Calculated properties

HSE06 predicts that SrLaAu2P2 (space group P-3m1) has a lowest optical phonon at the zone centre (negative if imaginary) of 66.19 cm⁻¹.
PBEsol gives Ba2TlPCl2 (space group P-6m2) a volume of 33.3 Å³ per atom.
r²SCAN predicts that the (100) surface of L12 LaPd3 (space group Pm-3m) (ending in half a plane of Pd over LaPd) has a work function of 4.25 eV.
PBEsol gives Zr4Co4AlGa (space group C2/m) (remark: doubtful: it relaxed to a cell whose proportions differ from the given one's by over 8%) a density of states within about 0.4 eV of the Fermi level of 0.943 states/eV per atom and an energy of mixing from Zr2Co2Al and Zr2Co2Ga in the Immm structure of -0.298 meV/atom.
r2SCAN+U predicts that Fe$_{2}$O(BO$_{3}$) warwickite (space group P2$_{1}$/c) has a formation energy of -1.99 eV per atom.
r²SCAN gives ABW-type RbAlSiO$_{4}$ an energy above hull of 0.0 meV/atom, a cohesive energy of 5.93 eV/atom and a density of 3.16 g/cm³. In experiments on it, the density is 3.14 g/cm³.
r2SCAN+rVV10 gives EuBiSb (space group Cmcm) a mean Bader basin volume (Eu) of 21.1 Å³, a mean Bader basin volume (Bi) of 33.8 Å³ and a mean Bader basin volume (Sb) of 34.8 Å³.
r2SCAN+rVV10 gives FrEuCl$_{3}$ (space group P4/mbm) a hole mass (in the ab plane) of 15 m_e and a hole mass (along c) of 16 m_e.
r²SCAN predicts that AgIn$_{3}$ (space group Pm$\bar{3}$m) has a permittivity at 633 nm (ε1) of -33 and a permittivity at 633 nm (ε2) of 22.
DD-RSH-CAM with spin-orbit coupling predicts that PoO(TeO$_{3}$) (space group Pca2$_{1}$) has a theoretical band gap of 2.95 eV.
r²SCAN gives Y2CuSi (space group Amm2) a states at the Fermi level of 0.68 per eV per atom.
HSE06 + SOC gives Na2MgPb (space group P63/mmc) a undoped Seebeck coefficient (a, 300 K) of 11 μV/K, a undoped Seebeck coefficient (a, 600 K) of 10 μV/K, a undoped Seebeck coefficient (a, 900 K) of -1 μV/K, a undoped Seebeck coefficient (c, 300 K) of -64 μV/K, a undoped Seebeck coefficient (c, 600 K) of -129 μV/K and a undoped Seebeck coefficient (c, 900 K) of -177 μV/K.